Nb₁₀Ga₆C [P3̄1m] was studied in r2SCAN (remark: metallic, and in good metals electrons carry most of the heat), where its Pugh's ductility index (B/G) equals 1.74, its longitudinal speed of sound equals 6.22 km s⁻¹, its transverse sound velocity equals 3.55 km s⁻¹, its average speed of sound equals 3.94 km s⁻¹, its characteristic Debye temperature Θ equals 465 K and its glass limit of κ_lat equals 1.2 W/m-K. Within r2SCAN, V₃Ni₄As₄ [Pm] (remark: metallic, and in good metals electrons carry most of the heat) is found to have a Pugh's ductility index (B/G) of 1.92, a longitudinal speed of sound of 5.62 km s⁻¹, a transverse sound velocity of 3.12 km s⁻¹, an average speed of sound of 3.47 km s⁻¹, a characteristic Debye temperature Θ of 429 K and a glass limit of κ_lat of 1.1 W/m-K.